Computed values

Pr4Si3S12 (space group R3c) was studied in DFT (r2SCAN), where its Pr c-axis RMS displacement at 298 K equals 0.113 Å, its u_rms of Pr perpendicular to c at 298 K equals 0.112 Å, its Si c-axis RMS displacement at 298 K equals 0.092 Å, its u_rms of Si perpendicular to c at 298 K equals 0.091 Å, its S c-axis RMS displacement at 298 K equals 0.105 Å and its u_rms of S perpendicular to c at 298 K equals 0.110 Å.

Within DFT (r2SCAN), Sc2MgRh5B2 (space group P4/mbm) is found to have a mean Bader charge on scandium atoms of 1.64 e, a mean Bader charge on magnesium atoms of 1.57 e, a mean Bader charge on rhodium atoms of -0.94 e and a mean Bader charge on boron atoms of -0.07 e.

Within DFT (PBEsol), La2AlSi2 (space group Immm) (in the Y2AlSi2 lattice) is found to have an electronic DOS in a window of about ±0.2 eV centered on the Fermi energy of 0.813 states/eV per atom.

Within r2SCAN+rVV10, LiTl2RhCl6 (space group P-3m1) is found to have a Rh–Cl nearest-neighbor distance of 2.35 Å, a Li–Cl nearest-neighbor distance of 2.49 Å and a Tl–Cl nearest-neighbor distance of 3.31 Å.

SnGeSi3 (space group R3m) was studied in HSEsol, where its cell volume per atom equals 22.9 Å^3/atom.

Within hybrid DFT (HSE06), Ti5VC3 (space group P31m) is found to have a lowest zone-centre optic mode frequency (negative when imaginary) of 174.1 cm⁻¹.

Co2NiGe2 (space group Pmma) was studied in DFT (r2SCAN), where its Ni magnetic moment equals 0.07 μB.

Within r2SCAN+DMFT at 600 K with no U on the anions, murdochite-type Ni6MnO8 is found to have a DMFT absorption onset (α = 5 μm⁻¹) in the insulating state of 3.5 eV, a share of incident solar energy absorbed by a 200 nm thin film in DMFT of 9.4 %, a DMFT absorption coefficient at 633 nm of 0.0 per μm, a DMFT-calculated reflectivity R at λ = 633 nm of 13 % and a theoretical paramagnetic bandgap Eg in the dynamical mean-field theory optics calculation of 2.3 eV.

The (101) facet of TiVZn4 (space group P4/mmm) (thickness t = 10.6 Å) was studied in DFT-LDA, where its electronic DOS in a window of about ±0.2 eV centered on the Fermi energy equals 0.847 states/eV per atom.

Within r2SCAN+rVV10, LaZnSiSb (space group P4/nmm) is found to have a magnetic moment per atom of 0.00 μ_B/atom.

Within hybrid DFT (HSE06), P on N's site in LiN3 (space group C2/m) (site 2d at 0 0.5 0.5) is found to have a (1+/0) charge transition level above the VBM of 0.63 eV, a (1+/0) charge transition level below the CBM of 4.39 eV, a (0/1−) charge transition level above the VBM of 2.83 eV, a (0/1−) charge transition level below the CBM of 2.19 eV, a (1−/2−) charge transition level above the VBM of 4.40 eV and a (1−/2−) charge transition level below the CBM of 0.62 eV.

Ti3WC4 (space group I4/mmm) was studied in DFT (r2SCAN), where its worst-axis resistivity scaling figure of merit ρ0 × λ equals 17.5 ×10⁻¹⁶ Ω m².

P-type conduction in La2HfN2Se2 (space group I4/mmm) was studied in HSE06+SOC, where its thermopower at 600 K for a doping level of 1e+18 cm⁻³ equals 507 μV K⁻¹, its thermopower at 600 K for a doping level of 1e+19 cm⁻³ equals 314 μV K⁻¹, its thermopower at 600 K for a doping level of 1e+20 cm⁻³ equals 154 μV K⁻¹ and its thermopower at 600 K for a doping level of 1e+21 cm⁻³ equals 49 μV K⁻¹.

Ta2Mo3 (space group R-3m) (in the V2Mo3 lattice) was studied in r2SCAN+SOC, where its electronic DOS in a window of about ±0.2 eV centered on the Fermi energy equals 0.438 states/eV per atom.

Within r2SCAN+rVV10, C13H3BBr6F2N2S (space group P-1) is found to have a cell volume per atom of 16.4 Å^3/atom.

Within DFT (r2SCAN), CoIrSb6 (space group C2/m) is found to have an E_above_hull of 7 meV/atom, a cohesive energy per atom of 3.66 eV per atom, a D_calc of 8.37 g/cm^3 and a DFT+SOC formation energy of -0.258 eV per atom.

Within r2SCAN+rVV10, NaReH2Cl8 (space group P-1) is found to have an antiferromagnetic-to-paramagnetic transition temperature of 44 K, a magnetic ordering temperature in the mean-field approximation of 70 K, a ΘCW of 64 K, a magnon bandwidth W of 28 meV, a maximum magnon velocity of 2.7 km s⁻¹ and a min. magnon speed of 0.85 km s⁻¹.

Zr substituting for Hf complexed with the O vacancy in monoclinic HfO2 (space group P2_1/c) was studied in DFT (r2SCAN), where its energy of the lowest-lying structure found with net charge +2 and pair distance 3.57 Å, referenced to the closest pair equals 0.01 eV, its energy of the lowest-lying structure found with net charge +2 and pair distance 3.73 Å, referenced to the closest pair equals 0.01 eV, its energy of the lowest-lying structure found with net charge +2 and pair distance 3.92 Å, referenced to the closest pair equals 0.02 eV, its energy of the lowest-lying structure found with net charge +2 and pair distance 4.28 Å, referenced to the closest pair equals 0.01 eV, its energy of the lowest-lying structure found with net charge +2 and pair distance 4.52 Å, referenced to the closest pair equals 0.00 eV and its energy of the lowest-lying structure found with net charge +2 and pair distance 4.77 Å, referenced to the closest pair equals 0.00 eV.

Within hybrid DFT (HSE06), Ta2Co (space group I4/mcm) ((110)-plane biaxial strain: -2%) is found to have a lowest zone-centre optic mode frequency (negative when imaginary) of 65.53 cm⁻¹.

diaspore (AlO(OH)) was studied in r2SCAN+SOC, where its spin-splitting energy ΔE (VB) equals 0.00 meV, its α (VB spin splitting) equals 0.00 eV Å, its energy separation of the spin-split conduction bands equals 0.00 meV and its spin-splitting parameter α of the conduction band equals 0.00 eV Å.

Within r2SCAN+U shifted to the HSE06 gap, FeSc2TiO6 (space group P1) is found to have a long-wavelength index of refraction of 2.18, a high-frequency dielectric constant ε∞ of 4.77, an index of refraction at 589 nm of 2.28, a long-wavelength birefringence of 0.065, a Δn at 589 nm of 0.074 and a photon energy at which the direct absorption coefficient reaches 1 μm⁻¹ of 2.64 eV.

rhombohedral Al4C3 (space group R-3m) was studied in DFT (r2SCAN), where its average LO phonon energy equals 86 meV.

Within GW (G0W0 from r2SCAN), In2GaP2As (space group Cm) is found to have a theoretical band gap Eg of 1.24 eV.

Ca3Pd4Al7 (space group C2/m) was studied in DFT (r2SCAN), where its spectral extent of optical hyperbolicity equals 0.00 eV and its average interband dielectric loss factor ε″ over the 800–2500 nm band equals 47.

La2RhZn5 (space group Cmcm) was studied in DFT (r2SCAN), where its La-5d N(EF) per eV per La atom equals 1.05, its La-4f N(EF) per eV per La atom equals 0.11, its Rh-4d N(EF) per eV per Rh atom equals 0.42 and its Zn-3d N(EF) per eV per Zn atom equals 0.009.

Within DFT (r2SCAN), Mn6Fe2Co (space group P2_1/m) is found to have a DOS(EF) of 0.50 per eV per atom.

Within hybrid DFT (HSE06), Y16TaMo15O48 (space group P-1) is found to have a D_calc of 6.54 g/cm^3.

Within r2SCAN+rVV10, a film of monoclinic BaBiO3(001) on cubic Rb2Te(111) is found to have an ideal work of separation of 0.75 J m⁻², a shortest interfacial contact distance of 2.73 Å and an interface dipole (ID) of 0.64 eV.

a film of hexagonal LaCu2(0001) on trigonal La2O3(01-11) was studied in r2SCAN+rVV10, where its shortest interfacial contact distance equals 1.96 Å and its interface dipole (ID) equals 1.54 eV.

Within DFT (r2SCAN), RbCdIn6 (space group P4/mmm) is found to have a spectral extent of optical hyperbolicity of 0.00 eV and an average interband dielectric loss factor ε″ over the 800–2500 nm band of 52.

Within DFT (r2SCAN), the neutral Y vacancy in YB4 (space group P4/mbm) (Y-rich conditions) is found to have an unrelaxed formation energy E_f of 4.83 eV.

Within r2SCAN+rVV10, Hg3GeSe2F6 (space group P-3m1) is found to have a splitting of the top two valence bands of 0.00 eV.